## InBN2 (space group P-4m2)
DFT (LDA) results
conventional cell volume (Z = 1): 38.80 Å³
volume per atom: 9.700 Å³

## ordered HgS0.75Se0.25 (space group Amm2)
DFT (PBE) results
remark: doubtful
unit-cell volume: 447.2 Å³
number of atoms in the cell: 16

## BaTeO2F2 (space group P3_121)
DFT (PBE) results
volume of the conventional unit cell (18 atoms): 344.3 Å³
volume per atom: 19.13 Å³

## 4H-SiC (space group P63mc)
DFT (PBEsol) results
unit-cell volume (Z = 4): 83.11 Å³

## Hf3TiSi4 (space group Pm)
DFT (r2SCAN) results
conventional cell volume: 131.4 Å³
number of formula units Z: 1

## Ti5Cu3Ga2 (space group P3m1)
DFT (PBEsol) results
conventional cell volume: 148.6 Å³
number of formula units Z: 1
volume per atom: 14.86 Å³

## Ti4SnSiC2 (space group P-6m2)
hybrid DFT (HSE06) results
unit cell volume: 109.2 Å³
number of formula units Z: 1
volume per atom: 13.65 Å³

## PdAs2O6 (space group P-31m)
DFT (PBEsol) results
cell volume: 94.73 Å³
number of atoms in the cell: 9

## Sc3Mg2Ru (space group Cmmm)
DFT (r2SCAN) results
unit-cell volume (Z = 4): 500.4 Å³
volume per atom: 20.85 Å³

## 2H-SiGe
SevenNet-0 (machine-learned potential) results
conventional cell volume: 88.26 Å³
number of formula units Z: 2

## Cu2GaAlSe4 (space group I-42m)
WC results
volume of the unit cell: 345.0 Å³
number of atoms in the cell: 16

## KRbAl2O4 (space group I-4)
DFT (PBEsol) results
cell volume: 238.0 Å³
number of formula units Z: 2